| formula | space group | method | result |
|---|---|---|---|
| NaCl-type BrCs | - | DFT-r2SCAN | unit-cell volume (8 atoms) 391.9 Å³ |
| S8Sr2U3 | C2/m, monoclinic | r²SCAN+rVV10 | unit cell volume (26 atoms) 750.1 Å³; volume per atom 28.85 Å³ |